DFT results

crystal & space group & theory & real permittivity ε′ at 633 nm & imaginary relative permittivity (2nk) at 633 nm \\
\hline
ordered Mg₀.₅Zn₀.₅Pt & No. 123 & r²SCAN & -6.9 & 16 \\
Rh₂Zn₃Sn₂ & No. 194 & r²SCAN & 0.28 & 11 \\
YMgAl₂ & No. 123 & r²SCAN & 2.2 & 29 \\
WFeAl & I4mm & r²SCAN & 10 & 24 \\